Computed values

Crystal; Symmetry; Case; Theory; Surface energy [J/m2]
trigonal indium ruthenium oxide (InRu2O6); #164; (10-10)-oriented surface, terminated by half a layer of O, with half a layer of O, half a layer of InRu2, half a layer of O, half a layer of O and 2 O beneath; DFT-r2SCAN; 1.29
hexagonal intermetallic FePt2; #194; (10-10)-oriented surface, film 14.9 angstroms in thickness; MEAM (force field); 2.40
Mg2CdZn2Se5; C2; (42-3) surface; DFT-r2SCAN; 0.45
tetragonal ordered Mg0.5Cd0.5S; #115; (001)-oriented surface, terminated by half a layer of Cd, with S beneath; DFT-r2SCAN; 0.69
tetragonal intermetallic AgAu7Al2; #139; (101)-oriented surface; DFT-r2SCAN; 0.94
CuC2N3; Cmcm; (100) surface; r²SCAN+rVV10; 0.19
orthorhombic intermetallic Zr2W3Re; #51; (100)-oriented surface; DFT-r2SCAN; 3.20
Mn2RhO6; P42/mnm; (211) surface; DFT-r2SCAN; 1.58